Computed values

GGA-PBEsol gives tetragonal Li-Mg-Hf-Pd compound LiMgHfPd (P4/nmm) a net moment of 0.00 μB/formula unit.
HSEsol predicts that orthorhombic Ag2SiTe2Se (Cmc2_1) has a total magnetic moment of 0.00 μB per formula unit.
r2SCAN+rVV10 predicts that triclinic Cs4Te3SeS2 (P-1) has a total spin moment per formula unit of 0.00 μB.
r²SCAN gives hexagonal La3AgGeSe7 (P6_3) a total spin moment per formula unit of 0.00 μB.
GGA-PBEsol predicts that cubic Li-Lu-Pd compound LiLuPd2 (Fm-3m) has a magnetic moment of 0.00 μB/formula unit.
r2SCAN+rVV10 gives zinc-blende CdTe (F-43m) a magnetic moment of 0.00 μB/formula unit.
r²SCAN gives tetragonal Fe-Pd compound Fe2Pd5 (I4/mmm) (remark: the magnetic order is undecided) a magnetic moment of 7.97 μB per formula unit.
r²SCAN gives hexagonal Ti-Mn-Sn compound TiMnSn4 (P6_222) a magnetic moment of 3.02 μB per formula unit.
r2SCAN+rVV10 predicts that Co2PdNi (Pmmm) (remark: another spin order may be lower) has a magnetic moment of 5.01 μB per formula unit.
r²SCAN gives orthorhombic silver niobium oxide (AgNbO3) (Cmcm) a magnetic moment of 0.00 μB per formula unit.
r2SCAN+U predicts that cubic thallium vanadium fluoride (TlVF3) (Pm-3m) has a magnetic moment of 0.00 μB per formula unit.
HSE12s predicts that tetragonal Pu-Sn compound Pu3Sn (P4mm) has a net magnetic moment of 0.00 μB per formula unit.